{"formula": "monoclinic Na4Cu3Cr6Se12", "sg": "P2/m", "xc": "r2SCAN+rVV10", "volume of the conventional unit cell [Å³]": 478.0, "number of formula units Z": 1}
{"formula": "orthorhombic NbMo3Se8", "sg": "Pmm2", "xc": "PBE+D3(BJ)", "volume of the unit cell [Å³]": 239.5, "number of formula units Z": 1}
{"formula": "tetragonal InGeSbTe4", "sg": "I-4m2", "xc": "PET-MAD-S 1.6 (machine-learned potential)", "conventional cell volume [Å³]": 433.2, "number of formula units Z": 2}
{"formula": "rhombohedral MnTi2GeO6", "sg": "R3", "xc": "r2SCAN+U", "unit cell volume (hexagonal axes) [Å³]": 338.4, "number of atoms in the cell": 30}
{"formula": "tetragonal CaBe2N2", "sg": "I4/mcm", "xc": "r2SCAN meta-GGA", "unit cell volume [Å³]": 209.4, "number of formula units Z": 4}
{"formula": "tetragonal BaWS4", "sg": "I41/a", "xc": "r2SCAN+rVV10", "cell volume [Å³]": 676.1, "number of atoms in the cell": 24}
{"formula": "tetragonal Li2MgCdAs2", "sg": "P-4m2", "xc": "r2SCAN meta-GGA", "unit cell volume (6 atoms) [Å³]": 120.7}
{"formula": "orthorhombic CeRhAs", "sg": "Pnma", "xc": "AM05", "conventional cell volume [Å³]": 226.3, "number of formula units Z": 4, "volume per atom [Å³]": 18.86}
{"formula": "Ni2B", "sg": "I4/mcm", "xc": "HISS", "unit cell volume (12 atoms) [Å³]": 100.5}
{"formula": "monoclinic BaBOF3", "sg": "P21", "xc": "GGA-PBE", "volume of the conventional unit cell (12 atoms) [Å³]": 186.6}
{"formula": "rhombohedral Sm6WO12", "sg": "R-3", "xc": "HSE06 hybrid DFT", "volume of the unit cell (hexagonal axes, 57 atoms) [Å³]": 824.8, "volume per atom [Å³]": 14.47}
{"formula": "monoclinic (CH8N5)(C4N5)", "sg": "P21", "xc": "r2SCAN meta-GGA", "unit cell volume [Å³]": 483.5, "number of formula units Z": 2}
{"formula": "Cs4NaLu3Ta2O12", "sg": "P21212", "xc": "r2SCANh", "unit cell volume (44 atoms) [Å³]": 783.6}
{"formula": "monoclinic Rb2CeO3", "sg": "C2/m", "xc": "HSE06 hybrid DFT", "unit cell volume (Z = 4) [Å³]": 457.2, "volume per atom [Å³]": 19.05}
{"formula": "tetragonal V2O5", "sg": "I4/mmm", "xc": "r2SCAN meta-GGA", "unit cell volume [Å³]": 1303, "number of atoms in the cell": 112}
{"formula": "monoclinic Cr2Rh3Ir4", "sg": "C2/m", "xc": "r2SCAN meta-GGA", "unit cell volume [Å³]": 247.5, "number of formula units Z": 2, "volume per atom [Å³]": 13.75}
{"formula": "SrCaZrTiO6", "sg": "P42/m", "xc": "MACE-MPA-0 (machine-learned potential)", "cell volume [Å³]": 259.2, "number of atoms in the cell": 20}
{"formula": "cubic ScZrGe4", "sg": "F-43m", "xc": "GGA-PBEsol", "unit cell volume (24 atoms) [Å³]": 436.5}
{"formula": "trigonal Al8P7As", "sg": "P3m1", "xc": "r2SCAN meta-GGA", "unit cell volume (16 atoms) [Å³]": 333.4}
{"formula": "Ni6BC", "sg": "Pmn21", "xc": "r2SCAN meta-GGA", "cell volume V (16 atoms) [Å³]": 145.4}
{"formula": "orthorhombic PbBiO2I", "sg": "Cmcm", "xc": "r2SCAN meta-GGA", "unit cell volume [Å³]": 457.2, "number of formula units Z": 4}
{"formula": "triclinic ZnCdAl3GaO8", "sg": "P-1", "xc": "HSE06 hybrid DFT", "conventional cell volume [Å³]": 142.9, "number of formula units Z": 1}
{"formula": "Ti5FeZn4", "sg": "P4/mmm", "xc": "GGA-PBEsol", "volume of the unit cell [Å³]": 144.1, "number of formula units Z": 1}
{"formula": "orthorhombic Pb2ZnSe2Te", "sg": "Immm", "xc": "MACE-MPA-0 (machine-learned potential)", "unit cell volume (12 atoms) [Å³]": 334.4}